Compound & Space group & Method & in-plane m$_e$* [m₀] & Density of states effective mass for electrons [m₀] & Effective density of states in the conduction band at 300 K [cm^-3] & E$_{CB2}$ − E$_{CB1}$ [eV] & Effective mass of holes [m₀] & Hole effective mass parallel to the layers [m₀] \\
\hline
monoclinic HgH$_2$S & C2/m, #12 & r2SCAN+rVV10 & 0.21 & 0.48 & 8.3e+18 & 0.60 & 0.93 & 0.88 \\